Simulation summary

[r²SCAN+rVV10] InCl (Cmcm, orthorhombic), (112) face: surface energy = 0.23 J m⁻²